First-principles data

Ca6 Ga1 N5 in P6₃/mcm, No. 193, vacancy on the Ca sublattice by r2SCAN with HSE06 band edges (remark: further charges may be stable) → luminescence band width at 300 K for capture of an electron by the defect with charge +3 0.45 eV
HfS3 in Cmcm, Se on S's site, site 8g at 0.2 0.91 0.25 by r2SCAN+rVV10 with HSE06 band edges → photoluminescence linewidth at 300 K for recombination of a valence-band hole with the defect in charge state -2 0.39 eV
O6 Sc3 Y1 in P2₁/m, No. 11, Sc self-interstitial by r2SCAN with HSE06 band edges (remark: further charges may be stable) → photoluminescence linewidth at 300 K for recombination of a valence-band hole with the defect in charge state +2 0.58 eV
O8 Rh1 Sr4 Ta1 in Cmmm, No. 65, vacancy on the O sublattice, lattice site 4i, frac. coords [0, 0.16, 0] by r2SCAN with HSE06 band edges (remark: further charges may be stable) → luminescence band width at 300 K for capture of an electron by the defect with charge +1 0.53 eV
B2 Ca1 Li4 O6 in Pnnm, No. 58, substitutional Be impurity at the B site by r2SCAN with HSE06 band edges → luminescence band width at 300 K for capture of an electron by the defect with charge 0 0.73 eV
Bi1 S3 Sb1 in Pnma, No. 62, vacancy on the S sublattice, 4c site (0.32, 0.25, 0.21) by r2SCAN+rVV10 with HSE06 band edges (remark: further charges may be stable) → luminescence band width at 300 K for capture of an electron by the defect with charge +1 0.41 eV
ordered Cd₀.₅Zn₀.₅GeP₂ in I4̄, No. 82, Ge-on-Zn antisite by r2SCAN with HSE06 band edges → luminescence band width at 300 K for capture of an electron by the defect with charge +2 0.26 eV
ordered Mg₀.₂Cd₀.₈Te in R3m, No. 160, vacancy on the Mg sublattice by r2SCAN+rVV10 with HSE06 band edges → luminescence band width at 300 K for capture of an electron by the defect with charge -1 0.36 eV
LiNbCl6 in R-3, interstitial H by r2SCAN+rVV10 with HSE06 band edges (remark: further charges may be stable; The perfect crystal gains by a distortion that a defect or a carrier set off in another calculation, so it is probably unstable at 0 K, and these numbers are for the undistorted form) → photoluminescence linewidth at 300 K for recombination of a valence-band hole with the defect in charge state 0 0.47 eV
InAlAs2 in R3m, As on Al's site by r2SCAN+rVV10 with HSE06 band edges → luminescence band width at 300 K for capture of an electron by the defect with charge +1 0.24 eV
anatase TiO₂, substitutional Br impurity at the O site by DD-RSH-CAM (remark: further charges may be stable) → photoluminescence linewidth at 300 K for recombination of a valence-band hole with the defect in charge state 0 0.72 eV
B1 Na1 S2 in R3̄c, No. 167, S-on-B antisite by r2SCAN with HSE06 band edges → luminescence band width at 300 K for capture of an electron by the defect with charge 0 0.55 eV
4H-SiC in P63mc, interstitial Ru by r2SCAN with HSE06 band edges → photoluminescence linewidth at 300 K for recombination of a valence-band hole with the defect in charge state +1 0.39 eV
2H-SnS₂, vacancy on the S sublattice by r2SCAN+rVV10 with HSE06 band edges (remark: further charges may be stable) → photoluminescence linewidth at 300 K for recombination of a valence-band hole with the defect in charge state +1 0.42 eV
BaZr4(PO4)6 in R-3, Cl on O's site, site 18f at 0.07 0.22 0.7 by r2SCAN with HSE06 band edges → photoluminescence linewidth at 300 K for recombination of a valence-band hole with the defect in charge state -1 0.90 eV
O12 Y4 Zr3 in P1̄, No. 2, O self-interstitial by r2SCAN with HSE06 band edges → luminescence band width at 300 K for capture of an electron by the defect with charge +1 0.65 eV
Al2 Te4 Zn1 in I4̄, No. 82, Te-on-Al antisite, 2b position, fractional coordinates 0, 0, 0.5 by r2SCAN+rVV10 with HSE06 band edges (remark: further charges may be stable) → photoluminescence linewidth at 300 K for recombination of a valence-band hole with the defect in charge state -1 0.26 eV
Ge1 S2 in P4₂/nmc, No. 137, substitutional Yb impurity at the Ge site by r2SCAN+rVV10 with HSE06 band edges (remark: further charges may be stable) → luminescence band width at 300 K for capture of an electron by the defect with charge 0 0.25 eV
La2 O6 Pd1 Zn1 in P2₁/c, No. 14, substitutional N impurity at the O site, 4e Wyckoff site, (x, y, z) = (0.26, 0.71, 0.04) by r2SCAN with HSE06 band edges → photoluminescence linewidth at 300 K for recombination of a valence-band hole with the defect in charge state -1 0.42 eV
O8 P2 W1 in C2/m, No. 12, substitutional N impurity at the O site, lattice site 4i, frac. coords [0.37, 0, 0.19] by r2SCAN+rVV10 with HSE06 band edges → luminescence band width at 300 K for capture of an electron by the defect with charge 0 0.76 eV
inverse spinel Mg₂SnO₄ in Imma, No. 74, vacancy on the O sublattice, 8h position, fractional coordinates 0, 0.02, 0.24 by r2SCAN with HSE06 band edges (remark: further charges may be stable) → photoluminescence linewidth at 300 K for recombination of a valence-band hole with the defect in charge state +1 0.70 eV
alpha-Bi₂O₃ in P2₁/c, No. 14, O self-interstitial by r2SCAN with HSE06 band edges → luminescence band width at 300 K for capture of an electron by the defect with charge +2 0.54 eV
MgSeO4 in Pnma, F on O's site, site 8d at 0.12 0.05 0.33 by r2SCAN with HSE06 band edges → photoluminescence linewidth at 300 K for recombination of a valence-band hole with the defect in charge state 0 0.83 eV
ordered PbZr₀.₂Ti₀.₈O₃ in Cmm2, No. 35, substitutional Bi impurity at the Pb site, 4e Wyckoff site, (x, y, z) = (0, 0.2, -0.01) by r2SCAN with HSE06 band edges (remark: further charges may be stable) → photoluminescence linewidth at 300 K for recombination of a valence-band hole with the defect in charge state 0 0.55 eV